1. galena (PbS): rev-vdW-DF2, with faces that a learned potential relaxed and DFT didn't energy of formation of a 5 nm nanocrystal based on surface slabs optimised with an ML potential instead of DFT -0.512 eV/atom
2. LaB2C (R-3m): r2SCAN, with faces that a learned potential relaxed and DFT didn't energy of formation of a 5 nm nanocrystal based on surface slabs optimised with an ML potential instead of DFT -0.369 eV/atom
3. Li4Ta4O9 (P-31m): r2SCAN, with faces that a learned potential relaxed and DFT didn't energy of formation of a 5 nm nanocrystal based on surface slabs optimised with an ML potential instead of DFT -2.557 eV/atom